With r²SCAN+rVV10, we obtain for TlFr$_4$Br$_5$ (space group I4) an enthalpy of formation of -1.72 eV per atom.
With HSE06 hybrid DFT, we obtain for the (001) surface plane of NiMg$_7$O$_8$ (space group P4/mmm) (MgNiO$_2$ termination above Mg$_2$O$_2$, from the bulk band edges) a surface ionisation energy of 5.98 eV.
With r2SCAN meta-GGA, we obtain for Ga$_3$Pt$_4$Ba$_2$Ge (space group P-4m2) a Ba-site V$_{zz}$ of 1.33 ×10²¹ V/m², an absolute value of eQV_zz/h at the barium nucleus of 7.58 MHz, a highest nuclear quadrupole resonance frequency of barium of 3.81 MHz, a Ge-site V$_{zz}$ of -5.25 ×10²¹ V/m² and a (V$_{xx}$ − V$_{yy}$)/V$_{zz}$ at the Ge site of 0.00.
Calculations on Ga$_2$MnMo$_3$C$_2$ (space group P3m1) with r2SCAN meta-GGA yield a mean density of states in a window of roughly ±0.4 eV centred on E$_F$ of 0.521 states/eV per atom, an electron spin polarization in an energy window around E$_F$ of -6.19 % and a maximum site-projected spin moment of 2.609 Bohr magnetons.
Calculations on CoMg$_{30}$BaO$_{32}$ (space group P4/mmm) with r²SCAN+U yield a magnetic moment per atom of 0.05 μ_B/atom.
With r2SCAN meta-GGA, we obtain for IrSnSe (space group P2$_1$/c) an enthalpy of formation of -0.46 eV per atom.
With r2SCAN meta-GGA, we obtain for LiMgPdSn (space group F-43m) an average net Bader charge per Li atom of 0.85 e, an average net Bader charge per Mg atom of 1.56 e, an average net Bader charge per Pd atom of -1.70 e and an average net Bader charge per Sn atom of -0.71 e.
With r2SCAN meta-GGA, we obtain for Al$_2$PtY (space group Cmcm) a stiffness coefficient c$_{44}$ of 65.3 GPa, a stiffness coefficient c$_{55}$ of 99.6 GPa and a stiffness coefficient c$_{66}$ of 53.9 GPa.
Calculations on ordered Ru$_3$Al$_2$Si$_{0.5}$Ge$_{0.5}$ (space group C2/m) (under uniaxial strain of -1% in the [100] direction) with r2SCAN meta-GGA yield a first-shell Si bond distance (max.) of 2.559 Å and a mean transverse normal strain of 0.272 %.
Calculations on Cs2Cu3TiF12 (space group P21/c) with r²SCAN+U yield a NN Ti–F separation of 1.87 Å, a NN Cu–F separation of 1.90 Å and a NN Cs–F separation of 3.08 Å.
Calculations on TaMg$_2$N$_3$ (space group Cmc2$_1$) (calculated at 300 K) with r2SCAN meta-GGA yield a κ$_{lat}$ of 34 W/m-K, a lattice thermal conductivity without isotope scattering of 34 W/m-K, a κ$_L$ at 100 nm grain size of 14 W/m-K, a lattice thermal diffusivity of 15 mm²/s, a C$_V$ of 2.25 MJ/(m³ K) and a heat-capacity-weighted anharmonic phonon linewidth as a percentage of frequency of 0.59.
With r²SCAN+rVV10, we obtain for ZrMnBa$_2$Se$_5$ (space group Cmc2$_1$) (calculated at 300 K) a median MFP of heat-carrying phonons of 19 nm, a median group velocity of heat-carrying phonons of 1.7 km s⁻¹ and a median τ of heat-carrying phonons of 9.8 ps.